crystal	symmetry	method	result	measured
TiLi₂O₃	R3̄c, rhombohedral	hybrid DFT (HSE06)	calculated direct gap E_g^dir 4.01 eV; mass per unit volume 3.68 g/cm^3; signed distance to the hull of all other phases (positive above) 113 meV/atom	TiLi2O3 (C2/c): density = 3.42 g/cm³
WCaBO₅	C2/c, monoclinic	hybrid DFT (HSE06)	calculated direct gap E_g^dir 1.49 eV	-
LuRb₃F₆	Ia3̄, cubic	r²SCAN+rVV10	calculated direct gap E_g^dir 5.10 eV	-
Rb₂GeTe₅	I4/mcm, tetragonal	hybrid DFT (HSE06)	calculated direct gap E_g^dir 0.87 eV; calculated band gap with SOC 0.80 eV	-
CdC₂O₂N₂H₆I₂	P1̄, triclinic	hybrid DFT (HSE06)	calculated direct gap E_g^dir 4.09 eV	-
C15H15NO4	P-1	hybrid DFT (HSE06)	calculated direct gap E_g^dir 2.96 eV; calculated band gap with SOC 2.32 eV	-
Li4CoTiO6	C2	hybrid DFT (HSE06)	calculated direct gap E_g^dir 3.03 eV	-
Eu3UO7	P-1	hybrid DFT (HSE06)	calculated direct gap E_g^dir 0.11 eV	-
ReEuCaH₆	F4̄3m, cubic	hybrid DFT (HSE06)	calculated direct gap E_g^dir 0.82 eV	-
MnLi₂O₂	P3̄m1, trigonal	hybrid DFT (HSE06)	calculated direct gap E_g^dir 4.38 eV	-
Fe₂CsCl₆	C2, monoclinic	r²SCAN+U+rVV10	calculated direct gap E_g^dir 1.31 eV	-
U₃SrBa₄O₁₂	C2, monoclinic	r²SCAN+U	calculated direct gap E_g^dir 0.87 eV; calculated band gap with SOC 0.58 eV	-